Computed values

When V$_{3}$AuCu (I4mm, tetragonal) is calculated with r²SCAN, the crystallographic density D$_{x}$ is 10.05 g/cm3, the mean nearest-neighbour distance is 2.582 Å, the a is 3.069 Å, the c-axis length is 14.50 Å and the average of the 14 shortest interatomic distances from the Au site is 2.830 Å.

When MgCoIrSn (F-43m, cubic) is calculated with r²SCAN, the avg. Bader vol. (Mg) is 5.0 Å³, the avg. Bader vol. (Co) is 14.5 Å³, the avg. Bader vol. (Ir) is 24.6 Å³ and the avg. Bader vol. (Sn) is 16.8 Å³.

We ran r²SCAN on ScTi3Mn8 (Cm) and found that its mean atoms-in-molecules (AIM) charge on Sc is 1.45 e, its mean atoms-in-molecules (AIM) charge on Ti is 1.12 e and its mean atoms-in-molecules (AIM) charge on Mn is -0.60 e.

We ran HSE06 on Ca$_{2}$RuZn$_{3}$ (R-3m, rhombohedral) and found that its min. optical phonon freq. at Γ (imag. as negative) is 102.9 cm^-1.

We ran PBEsol on MgCdZn2Te4 (P-42m) and found that its ΔH$_{f}$ is -0.49 eV/atom.

We ran r²SCAN on Ag$_{2}$HfSO$_{6}$ (Fm-3m, cubic) (pressurized to 5 GPa) and found that its average volume per atom is 10.2 Å³/atom.

We ran Ziman's formula (on r2SCAN's electron-phonon coupling, with PBEsol's spin-orbit correction) on TaCrB2 (Amm2) (spin-orbit: if heavy) and found that its temperature coefficient of resistivity (TCR) due to electron-phonon scattering at 300 K is 0.412 % per K.

When a cadmium-on-gallium antisite defect (CdGa) in wurtz-stannite AgCd$_{2}$GaS$_{4}$ is calculated with r2SCAN with HSE06 band edges, the (0/−1) thermodynamic transition level above the valence band edge is 0.68 eV and the (0/−1) thermodynamic transition level below the conduction band edge is 1.54 eV.